Task: estimate the r2SCAN result for the Pt(As) alloy at 750 K.
Answer: strongest segregation energy -1.46 eV and change in crystal volume due to one solute atom 1.21 Å3